crystal & space group & method & result \\
\hline
BaHgSb2 & P4/nmm & DFT (r2SCAN) & volume of the unit cell 258.8 Å³; number of formula units Z 2; volume per atom 32.35 Å³ \\
Co2PdSe4 & Fd-3m & DFT (r2SCAN) & volume of the unit cell (Z = 8) 1018 Å³ \\